Cd3PCl3 (space group Pm, #6) was studied in r2SCAN, where its lowest optical phonon frequency at Γ (imaginary shown as negative) equals 31.59 1/cm, its average high-frequency dielectric constant equals 3.969 and its n∞ (orientational average) equals 1.992.
RePd2PtO6 (space group Cmmm, #65) was studied in PET-OMat-S (machine-learned potential) (remark: doubtful: it relaxed to a cell whose proportions differ from the given one's by over 8%), where its lowest optical phonon frequency at Γ (imaginary shown as negative) equals 76.46 1/cm.
Within PET-OMat-S (machine-learned potential), Ti2PtNiGe2 (space group P-4m2, #115) is found to have a lowest optical phonon frequency at Γ (imaginary shown as negative) of 125.3 1/cm, a directionally averaged lattice thermal conductivity κL at 300 K of 13.03 W m-1 K-1, a basal-plane (⊥ c) lattice thermal conductivity at T = 300 K of 14.00 W m-1 K-1, a lattice thermal conductivity in the c direction at 300 K of 11.07 W m-1 K-1 and an average lattice thermal conductivity of the isotopically pure crystal at 300 K of 13.64 W m-1 K-1.
Within PBEsol, MnPd2Pb (space group Fm-3m, #225) (biaxial ε∥ = +2.4%, (001) plane) is found to have a lowest optical phonon frequency at Γ (imaginary shown as negative) of 89.93 1/cm.
Ag5InO4 (space group P2/m, #10) was studied in PBEsol, where its lowest optical phonon frequency at Γ (imaginary shown as negative) equals -137.2 1/cm.
Within PBEsol, TiTa2B4 (space group Immm) is found to have a lowest optical phonon frequency at Γ (imaginary shown as negative) of 155.0 1/cm, an electron-phonon coupling constant λ of 0.194 and an electronic mean free path at T = 300 K of 20.49 nm.
Within rVV10, TaWSe2Te2 (space group P3m1) (+0.5% biaxial strain in the (0001) plane) is found to have a lowest optical phonon frequency at Γ (imaginary shown as negative) of 18.01 1/cm.
Within r2SCAN, Cs2CaGeCl6 (space group Fm-3m, #225) is found to have a lowest optical phonon frequency at Γ (imaginary shown as negative) of 19.97 1/cm.
Within PBEsol, Be3ZnS2Se2 (space group R3m) (-4.5% biaxial strain in the (0001) plane, other dimensions held) is found to have a lowest optical phonon frequency at Γ (imaginary shown as negative) of 53.65 1/cm, an average high-frequency dielectric constant of 6.237, a n∞ (orientational average) of 2.497 and an optical birefringence (extraordinary minus ordinary) of 0.061.
Within PBEsol, Sr6SiGeO2 (space group Imm2) (at 1.5 GPa) is found to have a lowest optical phonon frequency at Γ (imaginary shown as negative) of 13.72 1/cm.
B4NP2As (space group Cm) was studied in GFN1-xTB (tight binding), where its lowest optical phonon frequency at Γ (imaginary shown as negative) equals 149.2 1/cm.
Within r2SCAN, MnP-type PdSi (space group Pnma, #62) ((001)-plane biaxial strain: -3%, cell clamped out of plane) is found to have a lowest optical phonon frequency at Γ (imaginary shown as negative) of 106.0 1/cm.